Simulation summary

When Y3HfRh4 in P4/mmm is calculated with DFT-r2SCAN, the yttrium 4d density of states at the Fermi energy per eV per yttrium atom is 0.32, the hafnium 5d density of states at the Fermi energy per eV per hafnium atom is 0.52 and the rhodium 4d density of states at the Fermi energy per eV per rhodium atom is 0.44.

When tetragonal Sc3ZrCo4 in P4/mmm, No. 123 is calculated with DFT-r2SCAN, the scandium 3d density of states at the Fermi energy per eV per scandium atom is 0.28, the zirconium 4d density of states at the Fermi energy per eV per zirconium atom is 0.45 and the cobalt 3d density of states at the Fermi energy per eV per cobalt atom is 0.16.

We ran DFT-r2SCAN on monoclinic Ba3Pd3Au in C2/m, No. 12 and found that its barium 5d density of states at the Fermi energy per eV per barium atom is 0.29, its palladium 4d density of states at the Fermi energy per eV per palladium atom is 0.11 and its gold 5d density of states at the Fermi energy per eV per gold atom is 0.064.

When tetragonal Zr4AuGe in P4/mcc, No. 124 is calculated with DFT-r2SCAN, the zirconium 4d density of states at the Fermi energy per eV per zirconium atom is 1.14, the gold 5d density of states at the Fermi energy per eV per gold atom is 0.17, the germanium 4s density of states at the Fermi energy per eV per germanium atom is 0.029 and the germanium 4p density of states at the Fermi energy per eV per germanium atom is 0.14.

When orthorhombic Hg4Se3S in Pmn2_1, No. 31 is calculated with r2SCAN+rVV10, the mercury 5d density of states at the Fermi energy per eV per mercury atom is 0.001, the selenium 4p density of states at the Fermi energy per eV per selenium atom is 0.009 and the sulfur 3p density of states at the Fermi energy per eV per sulfur atom is 0.008.

When Ba2Pd4InGa3 in P-4m2 is calculated with DFT-r2SCAN, the barium 5d density of states at the Fermi energy per eV per barium atom is 0.53, the palladium 4d density of states at the Fermi energy per eV per palladium atom is 0.24, the indium 5s density of states at the Fermi energy per eV per indium atom is 0.067, the indium 5p density of states at the Fermi energy per eV per indium atom is 0.75, the gallium 4s density of states at the Fermi energy per eV per gallium atom is 0.076 and the gallium 4p density of states at the Fermi energy per eV per gallium atom is 0.62.

When Mg4In3Ga2 in C2/m is calculated with DFT-r2SCAN, the indium 5s density of states at the Fermi energy per eV per indium atom is 0.092, the indium 5p density of states at the Fermi energy per eV per indium atom is 0.36, the gallium 4s density of states at the Fermi energy per eV per gallium atom is 0.080 and the gallium 4p density of states at the Fermi energy per eV per gallium atom is 0.33.

We ran DFT-r2SCAN on tetragonal Ti2TaNi9 in P4/mmm, No. 123 and found that its titanium 3d density of states at the Fermi energy per eV per titanium atom is 1.30, its tantalum 5d density of states at the Fermi energy per eV per tantalum atom is 1.84 and its nickel 3d density of states at the Fermi energy per eV per nickel atom is 0.42.

We ran DFT-r2SCAN on monoclinic Nb4Pt in C2/m, No. 12 and found that its niobium 4d density of states at the Fermi energy per eV per niobium atom is 0.73 and its platinum 5d density of states at the Fermi energy per eV per platinum atom is 0.40.

We ran DFT-r2SCAN on orthorhombic BaGa2 in Imma, No. 74 and found that its barium 5d density of states at the Fermi energy per eV per barium atom is 0.12, its gallium 4s density of states at the Fermi energy per eV per gallium atom is 0.029 and its gallium 4p density of states at the Fermi energy per eV per gallium atom is 0.12.

When hexagonal Sc2Fe3Si in P6_3/mmc, No. 194 is calculated with DFT-r2SCAN, the scandium 3d density of states at the Fermi energy per eV per scandium atom is 0.10, the iron 3d density of states at the Fermi energy per eV per iron atom is 0.24 and the silicon 3p density of states at the Fermi energy per eV per silicon atom is 0.079.

We ran r2SCAN+rVV10 on cubic Sr3ZnO in Pm-3m, No. 221 and found that its strontium 4d density of states at the Fermi energy per eV per strontium atom is 0.89, its zinc 3d density of states at the Fermi energy per eV per zinc atom is 0.006 and its oxygen 2p density of states at the Fermi energy per eV per oxygen atom is 0.012.